Computed values

Q: What does SevenNet-0 (machine-learned potential) give for ordered Ga0.5Al0.5Sb0.25P0.75 [Pm]?
A: The cell volume V (16 atoms) is 360.9 Å³.

Task: estimate the r²SCAN result for AgSn11O24 [P2/m].
Answer: conventional cell volume (36 atoms) 435.6 Å³ and volume per atom 12.10 Å³

Task: estimate the PET-OMAD-S (machine-learned potential) result for PbAg2SnS4 [I222] (remark: doubtful: it relaxed to a cell whose proportions differ from the given one's by over 8%).
Answer: volume of the unit cell (16 atoms) 364.0 Å³ and volume per atom 22.75 Å³

Q: What does PBEsol give for KInSe2 [I-42d]?
A: The cell volume (16 atoms) is 509.9 Å³.

Task: estimate the r2SCAN+rVV10 result for Cs3TaSe5 [P63/m].
Answer: volume of the conventional unit cell (Z = 2) 607.5 Å³ and volume per atom 33.75 Å³

Q: What does PBEsol give for TaNb3N4 [Cm]?
A: The cell volume is 170.4 Å³ and the number of formula units Z is 2.

Task: estimate the r²SCAN result for Y2SnN [R-3m].
Answer: volume of the unit cell (hexagonal axes) 249.3 Å³, number of formula units Z 3 and volume per atom 20.77 Å³

Task: estimate the r²SCAN result for half-Heusler CoMnTe.
Answer: volume of the conventional unit cell (12 atoms) 199.7 Å³ and volume per atom 16.64 Å³

Q: What does r²SCAN give for chalcopyrite AgAlSe2 [I-42d]?
A: The unit-cell volume is 393.8 Å³ and the number of atoms in the cell is 16.

Q: What does AM05 give for B20 NiSi [P213]?
A: The unit cell volume is 88.68 Å³ and the number of formula units Z is 4.

Task: estimate the LDA result for Cd4Se2STe [Pm].
Answer: unit cell volume 224.7 Å³ and number of formula units Z 1

Task: estimate the r²SCAN result for BaPb(CO3)2 [Pmm2].
Answer: volume of the conventional unit cell 131.8 Å³ and number of formula units Z 1

Q: What does r²SCAN give for KMgBS3 [P213]?
A: The unit-cell volume is 576.7 Å³ and the number of formula units Z is 4.

Task: estimate the WC result for ZrW2Si6 [C222].
Answer: volume of the conventional unit cell (18 atoms) 256.9 Å³

Task: estimate the HSE06 result for InGaTeO6 [P312].
Answer: volume of the conventional unit cell (Z = 1) 97.56 Å³

Q: What does r²SCAN give for Sr2ScO3 [Immm]?
A: The cell volume (12 atoms) is 176.0 Å³.

Q: What does r²SCAN give for SnGeSe2 [Pmmm]?
A: The unit-cell volume is 99.20 Å³ and the number of formula units Z is 1.

Task: estimate the PET-MAD-S 1.6 (machine-learned potential) result for Si2GeSn [R3m].
Answer: volume of the unit cell (hexagonal axes) 289.8 Å³ and number of atoms in the cell 12

Task: estimate the MACE-MPA-0 (machine-learned potential) result for PdCu3 [P63/mmc].
Answer: cell volume V 103.2 Å³ and number of formula units Z 2

Q: What does r2SCAN+D3(BJ) give for Ba2GeI6 [R-3m]?
A: The volume of the conventional unit cell (hexagonal axes, Z = 3) is 1251 Å³.

Task: estimate the rigid-ion Morse (force field) result for MgAl2SnO6 [R32].
Answer: volume of the conventional unit cell (hexagonal axes, Z = 3) 286.8 Å³

Q: What does r²SCAN give for V8Cr3W [C2/m]?
A: The volume of the conventional unit cell (24 atoms) is 311.1 Å³.

Q: What does r²SCAN give for CaMo4Au2 [P4mm]?
A: The cell volume is 247.8 Å³ and the number of formula units Z is 2.

Task: estimate the PET-OMat-S+D3(BJ) (machine-learned potential) result for ZrS2 [P-3m1].
Answer: unit cell volume 65.47 Å³ and number of formula units Z 1